Computed values

r2SCAN run on HoPdSn in Pnma finished: shear modulus = 41 GPa, E-modulus = 108 GPa
GFN1-xTB (tight binding) run on InB4NAs4 in R3m finished: computed direct gap E_g,dir = 0.481 eV
r2SCAN run on hexagonal Y₂CuAuO₄ in P6̄m2 (remark: without LO-TO splitting) finished: highest phonon wavenumber at q = 0 (without LO–TO splitting) = 715 cm^-1
r²SCAN+rVV10 run on tetragonal Sr₂Nb₅O₉(001) grown on hexagonal Ti(0001) finished: work of separation (WoS) = 2.97 J/m2, minimum atom–atom distance between film and substrate = 2.01 angstrom, ΔΦ (Sr₂Nb₅O₉ relative to Ti) = -1.50 eV